DFT results

Task: estimate the the study of adsorption in HSE06+D4 (starting from r2SCAN's structures) result for the (0001) surface of ScMo₂In₂C₂ (P6₃/mmc).
Answer: adsorption energy of C by HSE06+D4 3.72 eV, adsorption energy of O by HSE06+D4 0.06 eV and adsorption energy of C less that of O by HSE06+D4 3.66 eV